DFT results

| Crystal | Symmetry | Method | Result |
|---|---|---|---|
| Ti-Zn-Al compound Ti3Zn2Al | P2/m | PBEsol | unit cell volume 90.74 Å³; number of atoms in the cell 6 |
| YBiSnO6 | P-31c | r2SCAN+rVV10 | unit-cell volume 244.8 Å³; number of formula units Z 2 |
| Ca-La-Pd compound Ca3La3Pd4 | Amm2 | r2SCAN | conventional cell volume 536.2 Å³; number of atoms in the cell 20 |
| Cu-Be-Al compound CuBe3Al2 | R-3m | r2SCAN | unit cell volume (hexagonal axes, Z = 3) 194.4 Å³; volume per atom 10.80 Å³ |
| GeSn4S2Te3 | I4mm | r2SCAN | volume of the conventional unit cell 579.7 Å³; number of atoms in the cell 20 |
| cobalt phosphide (Co2P) | Pnma | r2SCAN | cell volume 127.3 Å³; number of formula units Z 4 |
| barium lead sulfide (Ba2PbS3) | P-3m1 | PBEsol | cell volume V (Z = 1) 178.0 Å³; volume per atom 29.67 Å³ |
| Ni2GeO4 | Fd-3m | r2SCAN | cell volume (Z = 8) 555.8 Å³; volume per atom 9.926 Å³ |
| C12H16Cl2AgN4O2 | P-1 | r2SCAN+D3(BJ) | unit cell volume 369.5 Å³; number of atoms in the cell 37; volume per atom 9.987 Å³ |
| RbB5C | P4/nmm | r2SCAN | unit cell volume 145.5 Å³; number of atoms in the cell 14 |
| Cu-Al compound CuAl2 | Cmcm | PET-OMAD-S (machine-learned potential) | conventional cell volume (12 atoms) 169.7 Å³ |
| La-Pt-Au compound La3Pt4Au2 | C2/m | r2SCAN | unit cell volume 417.1 Å³; number of formula units Z 2 |
| Sc6Mg5Ge | Cmmm | r2SCAN | volume of the conventional unit cell (24 atoms) 531.1 Å³; volume per atom 22.13 Å³ |
| Sr-Au-Zn compound SrAuZn | Pnma | r2SCAN+D3(BJ) | volume of the unit cell (Z = 4) 276.9 Å³ |
| Zr4Te3Se | I4mm | r2SCAN+D3(BJ) | volume of the unit cell 384.8 Å³; number of formula units Z 2; volume per atom 24.05 Å³ |
| silver copper indium sulfide (AgCuIn2S4) | I-42m | HSE06 | unit cell volume (Z = 2) 368.4 Å³ |